Q: What does r2SCAN+U shifted to the HSE06 gap give for CrSO4·3H2O in Cc?
A: The index of refraction at 589 nm approximately perpendicular to the bc-plane is 1.55, the real part of the refractive index for E ∥ b at 589 nm is 1.56 and the n (λ = 589 nm, E at 7° to c) is 1.57.

Task: estimate the r2SCAN shifted to the HSE06 gap+SOC result for Tl2Y2Te3S in P3m1.
Answer: no(589 nm) 3.34 and refractive index at 589 nm for light polarized along c 3.50

Task: estimate the r2SCAN shifted to the HSE06 gap result for Tl2Pb2Ge2O7 in P-3m1.
Answer: no(589 nm) 2.17 and refractive index at 589 nm for light polarized along c 2.16

Task: estimate the r2SCAN+rVV10 shifted to the HSE06 gap result for CuPtCl4 in C2/c.
Answer: n (λ = 589 nm, E at 13° to c) 1.77, index of refraction at 589 nm along a principal axis tilted 21° from a 2.24 and real part of the refractive index for E ∥ b at 589 nm 2.25